- AlInP2 in P-4m2: PET-OMAD-S (machine-learned potential) unit cell volume (4 atoms) 91.06 Å³, volume per atom 22.77 Å³
- cubic perovskite barium plumbate: r²SCAN unit cell volume (5 atoms) 79.08 Å³, volume per atom 15.81 Å³
- Pd3S2 in R32: GGA-PBEsol unit cell volume (hexagonal axes, Z = 3) 250.6 Å³, volume per atom 16.71 Å³
- alpha-quartz silicon dioxide in P3221: vdW-DF cell volume V 113.5 Å³, number of formula units Z 3
- InGaAsSb in Pmm2: GGA-PBE unit cell volume 120.5 Å³, number of formula units Z 1
- Bi12GeO20 in I23: MS2 cell volume V 1040 Å³, number of formula units Z 2, volume per atom 15.75 Å³
- SnHfTi2O8 in P3m1: GGA-PBE unit cell volume (12 atoms) 326.6 Å³
- BiInSb2Se6 in Imm2: HSE conventional cell volume 523.2 Å³, number of formula units Z 2
- VW2Mo5 in I4/mmm: PET-OMat-S (machine-learned potential) cell volume V 249.3 Å³, number of atoms in the cell 16, volume per atom 15.58 Å³
- GeSi4C5 in Cm: HSE unit cell volume 223.1 Å³, number of formula units Z 2, volume per atom 11.15 Å³
- Sc5Ir4In in P4/mmm: GGA-PBEsol cell volume 175.4 Å³, number of atoms in the cell 10, volume per atom 17.54 Å³
- Ga4B3As7 in R3: GGA-PBEsol volume of the conventional unit cell (hexagonal axes, 42 atoms) 769.1 Å³, volume per atom 18.31 Å³
- Pb3AsClBr2 in P4/mmm: HSE unit cell volume (Z = 1) 230.2 Å³
- ordered Cd0.6Zn0.4Se0.8Te0.2 in Cm: r²SCAN cell volume V (20 atoms) 547.9 Å³, volume per atom 27.40 Å³
- InBiSe2 in P4/mmm: r²SCAN cell volume V (4 atoms) 109.2 Å³
- ordered In0.5Ga0.5P0.75As0.25 in P3m1: PET-OMAD-S (machine-learned potential) conventional cell volume 187.2 Å³, number of atoms in the cell 8
- CuAu-ordered InCuS2 in P-4m2: r²SCAN cell volume V 84.88 Å³, number of atoms in the cell 4
- BaCuCrS3 in Cmcm: r²SCAN unit cell volume 481.2 Å³, number of atoms in the cell 24
- Mg4Se3S in R3m: HSEsol unit cell volume (hexagonal axes) 750.7 Å³, number of formula units Z 3
- MoNi3Cu4 in P-4m2: r²SCAN unit cell volume (Z = 1) 93.08 Å³
- C5H5O4Cl in P-1: r2SCAN+rVV10 cell volume V (30 atoms) 316.5 Å³
- LiPb2OsO6 in I4/m: r²SCAN cell volume 247.8 Å³, number of formula units Z 2
- Li2ThGeSe4 in P2/m: HSE unit cell volume (8 atoms) 187.7 Å³, volume per atom 23.46 Å³
- K2CuCl5 in I4mm: r2SCAN+rVV10 unit cell volume 417.4 Å³, number of atoms in the cell 16